Formula, Space group, Functional, Remark, Magnetic moment [μB per formula unit]
Nb3VO8, Cmmm, HSEsol, other calculations of this phase find no net moment, 4.00
Sc6ON2, C2/m, DFT-r2SCAN, -, 0.00